crystal & space group & functional & calculated minimum direct band gap [eV] & D_calc [g/cm3] & measured \\
\hline
magnesium bismuthide & P3̄m1 & HSE06+D3 & 0.63 & 6.27 & density = 5.94 g/cm³ (hexagonal) \\